Within r²SCAN, Ce2S5 in P42/nmc is found to have a max. atomic-sphere spin moment m_s of 0.46 Bohr magnetons and an energy difference E_non-AM − E_AM between the most stable non-altermagnetic and altermagnetic orders of -6.9 meV per magnetic atom.